Simulation summary

Crystal  Symmetry  Functional  Result
LuBr3 (lutetium bromide)  R-3  HSE06+D3  unit cell volume (hexagonal axes, 24 atoms) 762.0 Å³; volume per atom 31.75 Å³
Cs2YbCdF6  Fm-3m  DFT (r2SCAN)  unit cell volume 751.2 Å³; number of formula units Z 4
CaGdCuTe3  Cmcm  r2SCAN+rVV10  unit cell volume 681.6 Å³; number of atoms in the cell 24
NaCl-type cadmium sulfide  -  DFT-PBEsol  cell volume V (Z = 4) 157.2 Å³; volume per atom 19.65 Å³
Cd4Se3O  Cm  DFT (r2SCAN)  unit cell volume (Z = 2) 402.4 Å³
MoVB4  P6/mmm  PET-MAD-S 1.6 (machine-learned potential)  unit cell volume 49.22 Å³; number of atoms in the cell 6
Rb2HfI2Cl4  I4/mmm  r2SCAN+rVV10  unit cell volume 598.7 Å³; number of formula units Z 2
ordered Cs0.5Rb0.5GaCl4  R-3  r2SCAN+rVV10  unit cell volume (hexagonal axes, 36 atoms) 1117 Å³; volume per atom 31.03 Å³
MgCrNiO4  Pmmn  PBE+U  unit cell volume (28 atoms) 297.6 Å³
PbSi3Ge4  P3m1  DFT-PBEsol  unit cell volume 188.8 Å³; number of formula units Z 1; volume per atom 23.60 Å³
K2PdTeO5  P21/m  DFT (r2SCAN)  unit cell volume 263.0 Å³; number of formula units Z 2
Ta4AlGe  I422  PET-OMat-S (machine-learned potential)  unit cell volume 205.4 Å³; number of formula units Z 2
NiIn2  Fm-3m  DFT (r2SCAN)  unit cell volume 234.3 Å³; number of formula units Z 4
TlAlSeTe  R3m  DFT (LDA)  conventional cell volume (hexagonal axes) 349.8 Å³; number of formula units Z 3
Sc2YN3  Immm  SevenNet-0 (machine-learned potential)  cell volume 151.7 Å³; number of atoms in the cell 12; volume per atom 12.65 Å³
SiS2 (silicon disulfide)  P21/c  PET-MAD-S 1.6+D3(BJ) (machine-learned potential)  volume of the conventional unit cell (12 atoms) 273.8 Å³; volume per atom 22.82 Å³
HfCuSn  P63mc  hybrid DFT (HSE06)  unit-cell volume 110.8 Å³; number of formula units Z 2
Zr7WB16  P6/mmm  DFT (r2SCAN)  volume of the conventional unit cell (24 atoms) 241.4 Å³
SrTa2O6 (strontium metatantalate)  P-31m  DFT-PBEsol  unit cell volume (Z = 1) 128.3 Å³
CsGaH4  F-43m  SCAN0  unit cell volume 480.7 Å³; number of atoms in the cell 24
2H-SiGe  -  GFN1-xTB (tight binding)  unit cell volume 92.63 Å³; number of formula units Z 2; volume per atom 23.16 Å³
Yb2Au3In5  Cmc21  DFT (r2SCAN)  volume of the unit cell (40 atoms) 914.8 Å³
Y3SiN4F  I4/mcm  DFT (r2SCAN)  cell volume V (36 atoms) 436.0 Å³
NaTlBeF4  I-4  DFT (r2SCAN)  unit-cell volume 228.9 Å³; number of atoms in the cell 14